DFT results

Formula  Space group  Case  Functional  Remark  E_form [eV atom⁻¹]  experimental value
IrAu2Zn3  Cmmm  -  r2SCAN  -  -0.23  -
TiPoO4  Pnc2  -  r2SCANh  -  -2.17  -
Cs2ZrTe3  Cmcm  -  r2SCAN+rVV10  -  -1.27  -
Y2CoSn2  C2/m  -  r2SCAN  -  -0.62  -
Sm2LuAu3Sb4  I-42d  -  r2SCAN  -  -0.92  -
Ba2SnS5  P2_1/c  -  r2SCAN+rVV10  -  -1.52  -
lithium zinc chloride  Pnma  -  r2SCAN  -  -1.77  -
Pd4AuCuSn2  Pmmm  -  LDA  doubtful: it includes the strain energy of another functional's geometry  -0.36  -
cubic perovskite TlNiF3  Pm-3m  -  TM  not the ground state  -1.91  -
Th3SeS2  I4/mmm  -  r2SCAN  -  -1.92  -
diniobium pentoxide  Pbam  spin-paired calculation  r2SCAN  -  -2.85  Nb2O5 (phase not stated): formation enthalpy -455.2 kcal/mol (298 K, combustion calorimetry)
Li4S3OH4  Pm  -  LDA  doubtful: it includes the strain energy of another functional's geometry  -1.09  -